{"formula": "monoclinic Cs2NiRhS4", "sg": "#13", "case": "2/2 superlattice", "xc": "r2SCAN+rVV10", "density of states within about 0.4 eV of the Fermi level [states/eV per atom]": 0.281, "spin polarisation near the Fermi level [%]": 91.36, "largest spin moment on one atom [μB]": 0.952}
{"formula": "BaLaCuS3", "sg": "Cmcm", "xc": "GGA-PBEsol", "mean electron effective mass [m_e]": 0.71}
{"formula": "trigonal CsAu3Se2", "sg": "#164", "xc": "HSE", "formation energy [eV/atom]": -0.56}
{"formula": "Hf2Al3", "sg": "Fdd2", "case": "(010) surface, ending in Al over Hf", "xc": "r²SCAN", "work function [eV]": 4.09}